tetragonal MnFe2Ir [P4/mmm] by r2SCAN meta-GGA → calculated band gap 0.0 eV
Mg2TiO4 [Pnma] by r2SCAN meta-GGA → total magnetic moment per atom 0.0 μB per atom
monoclinic MgZr4O9 [C2/m] by r2SCAN meta-GGA → vibrational free energy at 50 K 70 meV per atom, vibrational free energy at 100 K 69 meV per atom, vibrational free energy at 200 K 63 meV per atom, vibrational free energy at 298 K 49 meV per atom, vibrational free energy at 600 K -29 meV per atom, vibrational free energy at 1000 K -187 meV per atom
orthorhombic Ba2Ag5In5 [Amm2] by r2SCAN meta-GGA → partial DOS of Ba 5d states at E_F per eV and Ba atom 0.64, partial DOS of Ag 4d states at E_F per eV and Ag atom 0.048, partial DOS of In 5s states at E_F per eV and In atom 0.080, partial DOS of In 5p states at E_F per eV and In atom 0.41